Simulation summary

SCAN+rVV10 run on C10H16N2O3S4 (C2/c) finished: cell volume V (140 atoms) = 1387 Å³, volume per atom = 9.904 Å³
r²SCAN+rVV10 run on Li2ZnGaAlS5 (C2, monoclinic) finished: conventional cell volume (Z = 4) = 781.6 Å³
r2SCAN meta-GGA run on Sn4Hg2SeS2Te3 (Pm) finished: unit cell volume = 365.1 Å³, number of atoms in the cell = 12, volume per atom = 30.43 Å³
revPBE run on BeBr2 (Ibam) (remark: it relaxed far from the starting structure) finished: cell volume V (12 atoms) = 611.0 Å³
HSE06 hybrid DFT run on silicon ditelluride (SiTe2) (I4/mcm, tetragonal) finished: unit-cell volume (12 atoms) = 310.7 Å³
r2SCAN meta-GGA run on Al5NAsP2Sb (Cm, monoclinic) finished: cell volume V = 397.2 Å³, number of formula units Z = 2
r²SCAN+rVV10 run on RbXeF5 (Pnma, orthorhombic) finished: conventional cell volume = 467.0 Å³, number of formula units Z = 4, volume per atom = 16.68 Å³
DFT (PBEsol) run on Cu2ZnSnS2Se2 (C2, monoclinic) finished: cell volume (16 atoms) = 336.1 Å³
r2SCAN meta-GGA run on Pt3Ga (P63/m, hexagonal) finished: unit cell volume (Z = 2) = 120.4 Å³, volume per atom = 15.05 Å³
DFT (PBEsol) run on Ni2TeSe (P-6m2, hexagonal) finished: unit-cell volume = 64.96 Å³, number of formula units Z = 1
r2SCAN meta-GGA run on Ni15AlGe4 (P4/mmm, tetragonal) finished: conventional cell volume (20 atoms) = 220.2 Å³
r2SCAN meta-GGA run on Rh2AuZn2 (Pmma) finished: unit-cell volume = 285.6 Å³, number of formula units Z = 4
r2SCAN meta-GGA run on Sr6Ag2O (P21/c) finished: unit cell volume = 620.6 Å³, number of formula units Z = 2, volume per atom = 34.48 Å³
PET-OMAD-S (machine-learned potential) run on NaCl-type magnesium selenide finished: unit cell volume = 161.6 Å³, number of atoms in the cell = 8
DFT (PBEsol) run on MnCoIrSn (Pmmm, orthorhombic) finished: cell volume V (4 atoms) = 56.77 Å³
DFT-LDA run on MgZnSn (P63/mmc, hexagonal) finished: volume of the unit cell = 115.9 Å³, number of formula units Z = 2, volume per atom = 19.31 Å³